Computed values

* TiCo2Ga5 in I4/mmm: DFT-r2SCAN conventional cell volume 217.3 Å³, number of atoms in the cell 16
* BaCrRuP₂ in I4̄m2: DFT-r2SCAN conventional cell volume (Z = 2) 200.7 Å³